Simulation summary

crystal & system & functional & mean E_surf [J/m2] & mean direction-averaged surface stress (tensile positive) [N/m] \\
\hline
full-Heusler Ru2TiSn (111) & terminated by Sn over Ru and, on the other side, terminated by Ru over Ti & r²SCAN & 2.83 & 3.3 \\